| Compound | Space group | System | Method | Remark | Result |
|---|---|---|---|---|---|
| rhombohedral Rb3Ag3P2 | R-3m | - | r²SCAN+rVV10 | - | mean atomic volume 27.9 Å³/atom |
| hexagonal CaRh6As4 | P-6m2 | - | r²SCAN | - | G-modulus 66.5 GPa; E 178 GPa; ν 0.34; D_calc 9.31 g/cm3; bulk modulus (K) 185 GPa; universal anisotropy factor AU 0.15 |
| BaCu2 | P6/mmm | - | r²SCAN | - | magnitude of the Cu quadrupole coupling constant 25.9 MHz; maximum copper nuclear quadrupole resonance (NQR) frequency 13.0 MHz |
| K2SrNpBr8 | P2/m | - | r²SCAN+rVV10 shifted to the HSE06 gap | - | calculated optical absorption onset relative to Eg 0.02 eV; optical absorption edge at 10 μm⁻¹ (direct transitions only) 5.05 eV; α_dir(589 nm) 0.00 per μm; maximum theoretical PV efficiency for a 0.5-micrometer-thick absorber (direct absorption only) 10.5 % |
| quartz (SiO2) | P3221 | (Mg_{Si}–Mg_{Si}) defect complex | HSE06 | Mg_Si–Mg_Si(-3) may not be converged; Mg_Si–Mg_Si(-4) may not be converged; Mg_Si–Mg_Si can rearrange into a lower defect | (4-/3-) thermodynamic transition level above the valence band edge 5.19 eV; (4-/3-) thermodynamic transition level below the conduction band edge 2.59 eV |
| rhombohedral Ba2ZrTiS6 | R-3m | CB electrons | r²SCAN with spin–orbit coupling | The undoped crystal's own electrons and holes change the coefficient by 10 μV/K or more up to 10¹⁸ per cm³ at 300 K, up to 10¹⁹ at 600 K and up to 10²⁰ at 900 K, and the second set's often at heavier doping and lower temperature too. Those values hang on the gap, and on giving electrons and holes the same relaxation time. r2SCAN usually makes a gap too narrow. HSE06 gives these bands a gap of 0.64 eV | Seebeck coefficient at 600 K and a carrier concentration of 1e+18 cm⁻³ -101 μV/K; Seebeck coefficient at 600 K and a carrier concentration of 1e+19 cm⁻³ -180 μV/K; Seebeck coefficient at 600 K and a carrier concentration of 1e+20 cm⁻³ -113 μV/K; Seebeck coefficient at 600 K and a carrier concentration of 1e+21 cm⁻³ -67 μV/K |
| Cs2KBr3 | P-3m1 | - | PET-MAD-S 1.6 (machine-learned potential) | - | minimum optical phonon frequency ω_min at the Γ point (imaginary modes negative) 39.75 cm-1 |
| ZrMoGe | Pnma | (001) surface | r²SCAN | - | E_surf 2.29 J/m^2 |
| amorphous silicon aluminum oxynitride (Si0.76Al0.24O1.414N0.31) | - | - | r²SCAN+rVV10 | a learned potential made the glass | specific heat capacity in the harmonic approximation at 100 K 0.237 J/g·K; specific heat capacity in the harmonic approximation at 150 K 0.394 J/g·K; specific heat capacity in the harmonic approximation at 200 K 0.529 J/g·K; specific heat capacity in the harmonic approximation at 250 K 0.643 J/g·K; specific heat capacity in the harmonic approximation at room temperature 0.738 J/g·K; specific heat capacity in the harmonic approximation at 400 K 0.881 J/g·K |
| beta-MgC2O4·2H2O | Fddd | - | r²SCAN and r²SCAN+rVV10 | has imaginary modes | ε∞ 2.27; real part of the refractive index 1.51; refractive index anisotropy (Δn) 0.192; reflectivity below the band gap 0.041; electronic polarizability 8.94 Å³ per formula unit; highest longitudinal-optic (LO) polar mode frequency 3606 cm-1 |
| monoclinic NaNd2IrO6 | P21/c | - | HSE06 | 4f levels left out | calculated smallest direct gap 1.59 eV |
| Cu2MoS4 | P-42m | at 300 K | r²SCAN+rVV10 | - | frequency at which the normalised accumulated lattice thermal conductivity for 100 nm crystallites reaches 50% 62 cm-1; frequency at which the normalised accumulated lattice thermal conductivity for 100 nm crystallites reaches 90% 136 cm-1 |
| monoclinic K2Y2TiS6 | C2/m | - | r²SCAN+rVV10 | - | dNN(Ti–S) 2.47 Å; dNN(Y–S) 2.72 Å; dNN(K–S) 3.13 Å |
| orthorhombic Fr3CsCuBr3 | Amm2 | - | PET-MAD-S 1.6 (machine-learned potential) | - | transverse elastic wave velocity in the polycrystal 0.825 km s⁻¹; Debye temperature from elastic constants 75.34 K |
| tetragonal InGa4P3As2 | I-4m2 | - | PET-MAD-S 1.6 (machine-learned potential) | - | B0 70 GPa |
| triclinic LaNp4O12 | P-1 | - | r²SCAN+U | - | average Bader charge of La 2.19 e; average Bader charge of Np 2.78 e; average Bader charge of O -1.11 e |